Fm-3m ScN(100) on P42/mnm NiF2(110) was studied in r2SCAN+rVV10, where its work of separation equals 0.85 J/m², its shortest distance across equals 2.18 Å and its interface dipole equals -1.43 eV.

AuBr(001) [P4₂/ncm] covered by Cu₃Sn(001) [Pmmn] was studied in r2SCAN+rVV10 (remark: this method failed a lab check: work of separation), where its work of separation equals 0.32 J/m².

GaAs(110) [F-43m] covered by SnSe(100) [Pnma], coincidence cell 3 was studied in r2SCAN+rVV10, where its work of separation equals 0.325 J/m², its shortest distance across equals 3.11 Å and its interface dipole equals -0.111 eV.

MgTi₂O₅(001) [Cmcm] covered by TiAl(101) [P4/mmm] was studied in r2SCAN+rVV10 (remark: this method failed a lab check: work of separation), where its work of separation equals 1.90 J/m².

Cu₂ZnGeS₄(001) [I-42m] covered by In₂S₃(001) [I4₁/amd] was studied in r2SCAN+rVV10, where its work of separation equals 0.68 J/m², its shortest distance across equals 2.33 Å and its interface dipole equals 0.09 eV.

P4/nmm TmOI(001) on R-3m Ba3Nb2O8(01-12) was studied in r2SCAN+rVV10, where its work of separation equals 0.24 J/m², its shortest distance across equals 3.23 Å and its interface dipole equals 0.02 eV.

Within r2SCAN+rVV10, Hf₅Ge₃(10-11) [P6₃/mcm] covered by MoTe₂(001) [P2₁/m] is found to have a work of separation of 1.65 J/m², a shortest distance across of 2.83 Å and a contact potential of 1.13 eV.

TiN(100) [Fm-3m] covered by Ti₃B₄(001) [Immm] was studied in r2SCAN+rVV10, where its work of separation equals 1.93 J/m², its shortest distance across equals 2.19 Å and its contact potential equals 1.01 eV.

Within r2SCAN+rVV10, the Cu₃Au(111)/Al-ended Nb₂AlC(0001) (211 MAX type) interface is found to have a work of separation of 3.36 J/m², a work of adhesion (at most twice the metal's surface energy) of 3.26 J/m², a contact angle of 0 degrees and a spacing of 2.14 Å.

PbBi₂S₄(001) [Pnma] covered by Al(100) [Fm-3m] was studied in r2SCAN+rVV10 (remark: this method failed a lab check: work of separation), where its work of separation equals 0.884 J/m².

I4/mcm Ba3SiO5(112) on P21/m HfSe3(001) was studied in r2SCAN+rVV10, where its work of separation equals 0.362 J/m², its shortest distance across equals 3.29 Å and its interface dipole equals -1.88 eV.

Al₂O₃(0001) [R-3c] covered by CuI(110) [F-43m] was studied in r2SCAN+rVV10, where its work of separation equals 0.442 J/m², its shortest distance across equals 1.91 Å and its interface dipole equals 0.253 eV.